Computed values

non-crystalline Si–Te (37 at.% Si and 63 at.% Te) / r2SCAN+rVV10 (remark: a learned potential made the glass) / vibrational entropy S_vib at 300 K 4.79 k_B per atom / phonon zero-point energy 32.6 meV atom⁻¹